Simulation summary

crystal; space group; theory; remark; result
OScSe; P-1; r²SCAN; doubtful: the k-mesh, or the interpolation on it, may be too coarse; "Voigt–Reuss–Hill shear modulus 33.51 GPa; VRH Young's modulus 77.20 GPa"
Al6NiRu5; P4/mmm; PET-OMat-S (machine-learned potential); -; "Voigt–Reuss–Hill shear modulus 96.19 GPa; VRH Young's modulus 246.2 GPa; single-crystal elastic constant C11 276.4 GPa; single-crystal elastic constant C12 142.6 GPa; single-crystal elastic constant C13 137.2 GPa; single-crystal elastic constant C33 290.7 GPa"
Hg3MgS4; R3m; PET-MAD-S 1.6 (machine-learned potential); -; "Voigt–Reuss–Hill shear modulus 13.78 GPa; VRH Young's modulus 38.15 GPa; single-crystal elastic constant C11 78.02 GPa; single-crystal elastic constant C12 46.21 GPa; single-crystal elastic constant C13 40.48 GPa; single-crystal elastic constant C33 84.80 GPa"
Sn2GeSi5; P-42m; GGA-PBEsol; -; "Voigt–Reuss–Hill shear modulus 45.57 GPa; VRH Young's modulus 113.0 GPa; single-crystal elastic constant C11 116.8 GPa; single-crystal elastic constant C12 49.87 GPa; single-crystal elastic constant C13 49.89 GPa; single-crystal elastic constant C33 119.0 GPa"